With r2SCAN with HSE06 band edges, we obtain for Nb on Ti's site in ZrTiO4 (space group P2/c) (remark: further charges may be stable) a ZPL (h⁺ capture at q = 0) of 3.91 eV, a Franck-Condon shift dFC for capture of a hole by a center of charge 0 of 0.63 eV, a mean energy of the phonons coupled to hole capture by a centre of charge 0 of 83 meV, a S (Huang–Rhys, lower bound) for h⁺ capture at q = 0 of 7.6, a ΔEb (classical, nonradiative hole capture, q = 0) of 4.22 eV and a photoluminescence peak energy for radiative recombination of a valence-band hole with the defect in charge state 0 of 3.27 eV. With r2SCAN+rVV10 with HSE06 band edges, we obtain for a N substitutional on S (NS) in RbDyS2 (space group R-3m, #166) a ZPL of the conduction-band-to-defect transition (initial charge state 0) of 2.37 eV, a reorganization energy for electron capture by the q = 0 defect of 0.80 eV, an average phonon energy ⟨ħω⟩ for electron trapping at a defect of charge 0 of 24 meV, a lower bound on the HR factor for electron capture at charge 0 of 33.5, a classical barrier for nonradiative electron capture in the 0 charge state of 0.77 eV and a peak photon energy emitted if electron capture by the 0 charge state is radiative of 1.57 eV. With r2SCAN with HSE06 band edges, we obtain for the Ca self-interstitial (Ca_i) in Ca3Al2O6 (tricalcium aluminate) (space group I4/mmm, #139) (remark: further charges may be stable) a ZPL (h⁺ capture at q = +1) of 3.31 eV, a Franck-Condon shift dFC for capture of a hole by a center of charge +1 of 1.37 eV, a mean energy of the phonons coupled to hole capture by a centre of charge +1 of 72 meV, a S (Huang–Rhys, lower bound) for h⁺ capture at q = +1 of 19.1, a ΔEb (classical, nonradiative hole capture, q = +1) of 0.69 eV and a photoluminescence peak energy for radiative recombination of a valence-band hole with the defect in charge state +1 of 1.94 eV. With r2SCAN with HSE06 band edges, we obtain for antisite Bi on the vanadium sublattice (Bi_V) in tetragonal scheelite bismuth vanadate (space group I41/a, #88) (remark: further charges may be stable) a ZPL (h⁺ capture at q = -1) of 1.67 eV, a Franck-Condon shift dFC for capture of a hole by a center of charge -1 of 0.73 eV, a mean energy of the phonons coupled to hole capture by a centre of charge -1 of 67 meV, a S (Huang–Rhys, lower bound) for h⁺ capture at q = -1 of 10.9 and a photoluminescence peak energy for radiative recombination of a valence-band hole with the defect in charge state -1 of 0.94 eV. With r2SCAN with HSE06 band edges, we obtain for an interstitial H atom (H_i) in Li4WO5 (space group P-1, #2) (remark: further charges may be stable) a ZPL (h⁺ capture at q = 0) of 3.75 eV, a Franck-Condon shift dFC for capture of a hole by a center of charge 0 of 1.12 eV, a mean energy of the phonons coupled to hole capture by a centre of charge 0 of 85 meV, a S (Huang–Rhys, lower bound) for h⁺ capture at q = 0 of 13.2, a ΔEb (classical, nonradiative hole capture, q = 0) of 1.54 eV and a photoluminescence peak energy for radiative recombination of a valence-band hole with the defect in charge state 0 of 2.63 eV. Calculations on a F substitutional on O (FO) in SrGeTeO6 (space group P312, #149) with r2SCAN with HSE06 band edges yield a ZPL (h⁺ capture at q = 0) of 3.88 eV, a Franck-Condon shift dFC for capture of a hole by a center of charge 0 of 1.71 eV, a mean energy of the phonons coupled to hole capture by a centre of charge 0 of 56 meV, a S (Huang–Rhys, lower bound) for h⁺ capture at q = 0 of 30.8, a ΔEb (classical, nonradiative hole capture, q = 0) of 0.69 eV and a photoluminescence peak energy for radiative recombination of a valence-band hole with the defect in charge state 0 of 2.17 eV. With r2SCAN+rVV10 with HSE06 band edges, we obtain for Sn on Bi's site in Bi2Se2S (space group Pnma) (site 4c at 0.01 0.25 0.17) (remark: further charges may be stable) a ZPL of the conduction-band-to-defect transition (initial charge state 0) of 0.89 eV, a reorganization energy for electron capture by the q = 0 defect of 0.27 eV, an average phonon energy ⟨ħω⟩ for electron trapping at a defect of charge 0 of 23 meV, a lower bound on the HR factor for electron capture at charge 0 of 11.7, a classical barrier for nonradiative electron capture in the 0 charge state of 0.35 eV and a peak photon energy emitted if electron capture by the 0 charge state is radiative of 0.62 eV. With r2SCAN with HSE06 band edges, we obtain for a Cl substitutional on O (ClO) in chromatite (calcium chromate) a ZPL (h⁺ capture at q = 0) of 2.30 eV, a Franck-Condon shift dFC for capture of a hole by a center of charge 0 of 0.80 eV, a mean energy of the phonons coupled to hole capture by a centre of charge 0 of 77 meV, a S (Huang–Rhys, lower bound) for h⁺ capture at q = 0 of 10.5, a ΔEb (classical, nonradiative hole capture, q = 0) of 0.70 eV and a photoluminescence peak energy for radiative recombination of a valence-band hole with the defect in charge state 0 of 1.50 eV. Calculations on a Ti substitutional on Ga (TiGa) in GaN (gallium nitride) with DD-RSH-CAM (remark: further charges may be stable) yield a ZPL (h⁺ capture at q = 0) of 3.09 eV, a Franck-Condon shift dFC for capture of a hole by a center of charge 0 of 0.75 eV, a mean energy of the phonons coupled to hole capture by a centre of charge 0 of 83 meV, a S (Huang–Rhys, lower bound) for h⁺ capture at q = 0 of 9.1 and a photoluminescence peak energy for radiative recombination of a valence-band hole with the defect in charge state 0 of 2.34 eV. Calculations on an Al substitutional on C (AlC) in 8H-silicon carbide (space group P63mc, #186) (site 2b at 1/3 2/3 0.22) with r2SCAN with HSE06 band edges (remark: further charges may be stable) yield a ZPL (h⁺ capture at q = -1) of 1.96 eV and a mean energy of the phonons coupled to hole capture by a centre of charge -1 of 91 meV. With r2SCAN with HSE06 band edges, we obtain for interstitial S in Zn5SeS4 (space group I-4m2) a ZPL of the conduction-band-to-defect transition (initial charge state +1) of 2.51 eV, a reorganization energy for electron capture by the q = +1 defect of 0.42 eV, an average phonon energy ⟨ħω⟩ for electron trapping at a defect of charge +1 of 34 meV, a lower bound on the HR factor for electron capture at charge +1 of 12.6, a classical barrier for nonradiative electron capture in the +1 charge state of 2.58 eV and a peak photon energy emitted if electron capture by the +1 charge state is radiative of 2.09 eV. Calculations on a Cl substitutional on S (ClS) in KNbS2 (space group P63/mmc, #194) with r2SCAN with HSE06 band edges yield a ZPL (h⁺ capture at q = 0) of 0.79 eV, a Franck-Condon shift dFC for capture of a hole by a center of charge 0 of 0.26 eV, a mean energy of the phonons coupled to hole capture by a centre of charge 0 of 23 meV, a S (Huang–Rhys, lower bound) for h⁺ capture at q = 0 of 11.3, a ΔEb (classical, nonradiative hole capture, q = 0) of 0.27 eV and a photoluminescence peak energy for radiative recombination of a valence-band hole with the defect in charge state 0 of 0.53 eV.